[HSEsol] layered LiO₂V [R3̄m, no. 166] (remark: in its own antiferromagnetic order): total spin moment per formula unit = 0.00 μB
[rev-vdW-DF2] monoclinic PtSe₃TeV [Cm, no. 8] (remark: another spin order may be lower): total spin moment per formula unit = 0.86 μB
[PBE] Li2MnTa3O8 [R3m] (remark: another spin order may be lower): total spin moment per formula unit = 4.21 μB
[LDA] tetragonal vanadium sulfide VS₂ [I4̄2d, no. 122]: total spin moment per formula unit = 1.00 μB